First-principles data

| crystal | symmetry | functional | bulk modulus [GPa] |
|---|---|---|---|
| ScMg4Hf intermetallic | P4/mmm | r2SCAN | 53 |
| HfRuSn | P-62m | r2SCAN | 172 |
| manganese palladium germanide (MnPdGe) | P-62m | r2SCAN | 119 |
| barium zinc silicide (Ba4Zn3Si5) | P-6m2 | r2SCAN | 47 |
| In2SeS2 | P-3m1 | r2SCAN+rVV10 | 40 |
| Ti5Re4Al | R-3m | r2SCAN | 211 |
| MgAg2SiS4 | I-42m | LDA | 75 |
| BaSr3Pd intermetallic | I4mm | PET-OMat-S (machine-learned potential) | 14 |